Computed values

1. IrNa3F6 (R-3, #148): r2SCAN+rVV10 unit cell volume (hexagonal axes, 30 atoms) 391.8 Å³
2. Sr2Pt2Cu (Immm): r²SCAN unit cell volume (Z = 2) 227.1 Å³